Simulation summary

Within DFT (r2SCAN), ScZr2Ru (P4mm) is found to have a CIE 1976 lightness of 76, a CIELAB a* of 4, a CIELAB b* of -2 and a chroma C* of 5.
La5AuIn4 (P4/mmm, tetragonal) was studied in DFT (r2SCAN), where its nearest-neighbour La–Au distance equals 3.26 Å and its nearest-neighbour La–In distance equals 3.44 Å.
(NH4)2In2B2P4O16(OH)2 (P-1, triclinic) was studied in DFT (r2SCAN), where its high-frequency relative permittivity equals 2.59, its ionic dielectric constant ε_ion equals 3.47, its index of refraction (n) equals 1.61, its optical anisotropy Δn equals 0.018, its sub-gap reflectivity R equals 0.055 and its electronic polarisability equals 31.0 Å³ per formula unit.
Within r2SCAN+rVV10 with HSE06 band edges, Fe substituting for Cu (Fe_Cu) in Cu2HgGeTe2Se2 (C2, monoclinic) (defect formation energy minimized over growth conditions) (remark: further charges may be stable) is found to have a defect formation energy at the valence band maximum (q = +1) of 0.18 eV.
ScGaAl2N4 (P-42m, tetragonal) (-4.5% [001] uniaxial strain, lateral dimensions fixed) was studied in DFT-PBEsol, where its strain energy per atom equals 18.72 meV per atom and its uniaxial normal stress (compression negative) equals -11.15 GPa.
BaPt6Sb4 (I-42m, tetragonal) was studied in DFT (r2SCAN), where its Ba-site Vzz equals 15.8 ×10²¹ V/m², its η of the EFG at Ba equals 0.00, its unsigned quadrupole coupling constant (QCC) of Ba equals 90.2 MHz, its highest pure quadrupole resonance frequency of barium equals 45.1 MHz, its Sb-site Vzz equals -13.4 ×10²¹ V/m² and its η of the EFG at Sb equals 0.64.
Within r2SCAN with HSE06 band edges, a Cu interstitial defect (Cu_i) in witherite (barium carbonate) (Pnma, orthorhombic) (remark: further charges may be stable) is found to have a zero-phonon energy for hole capture at a centre of charge -1 of 4.43 eV, a relaxation energy for hole capture in charge state -1 of 1.50 eV, a mean energy of the phonons coupled to hole capture by a centre of charge -1 of 48 meV, a HR factor S, lower limit (h⁺ capture, charge state -1) of 31.0, a classical barrier for nonradiative hole capture in charge state -1 of 1.43 eV and a luminescence peak if a centre of charge -1 captures a hole radiatively of 2.93 eV.
A vacancy on the Ga sublattice (V_Ga) in CuAu-ordered GaAlN2 was studied in r2SCAN with HSE06 band edges, where its zero-phonon line energy E_ZPL for capture of an electron by the defect with charge -2 equals 0.99 eV, its reorganization energy for electron capture by the q = -2 defect equals 0.57 eV, its mean phonon energy of the q → q − 1 electron-capture transition with q = -2 equals 72 meV, its HR factor S, lower limit (e⁻ capture, charge state -2) equals 7.9 and its classical activation energy for non-radiative electron capture by a centre of charge -2 equals 0.08 eV.
chalcopyrite magnesium germanium phosphide was studied in MACE-MPA-0 (machine-learned potential) (remark: without LO-TO splitting), where its highest-frequency Γ mode without LO–TO splitting equals 340 1/cm.
CoV3O8 (P1, triclinic) was studied in r2SCAN+U, where its formation energy relative to the convex hull equals 78 meV per atom and its theoretical density equals 2.15 g/cm3.
C7H10O6 (P21, monoclinic) was studied in r2SCAN+rVV10, where its 44 component of the elastic stiffness tensor in Voigt notation equals 13.2 GPa, its 55 component of the elastic stiffness tensor in Voigt notation equals 9.9 GPa, its 66 component of the elastic stiffness tensor in Voigt notation equals 10.0 GPa, its 15 component of the elastic stiffness tensor in Voigt notation equals 0.8 GPa, its 25 component of the elastic stiffness tensor in Voigt notation equals 2.8 GPa and its 35 component of the elastic stiffness tensor in Voigt notation equals 8.5 GPa.
Within DFT (r2SCAN), NaYb(BH4)4 (C2/c) is found to have a 11 component of the elastic stiffness tensor in Voigt notation of 20.0 GPa, a 12 component of the elastic stiffness tensor in Voigt notation of 5.2 GPa, a 13 component of the elastic stiffness tensor in Voigt notation of 5.2 GPa, a 22 component of the elastic stiffness tensor in Voigt notation of 16.8 GPa, a 23 component of the elastic stiffness tensor in Voigt notation of 2.2 GPa and a 33 component of the elastic stiffness tensor in Voigt notation of 10.0 GPa.
K2SrOsO5 (Immm) was studied in DFT (r2SCAN), where its ⟨q_Bader⟩(K) equals 0.83 e, its ⟨q_Bader⟩(Sr) equals 1.65 e, its ⟨q_Bader⟩(Os) equals 2.55 e and its ⟨q_Bader⟩(O) equals -1.17 e.
Within DFT-PBEsol, a neutral Si vacancy in Y8Si3Te3Se (R-3m) (30-atom cell) is found to have an average DOS within approximately ±0.4 eV of the Fermi level of 0.494 states/eV per atom.
The H–Y complex (H_i–Y_Zr) in m-zirconia was studied in DFT (r2SCAN), where its (0/2−) CTL above the VBM equals 3.44 eV.
Within r2SCAN+rVV10, C14H14ClNO2S (P-1, triclinic) is found to have an average volume per atom of 9.7 Å³/atom.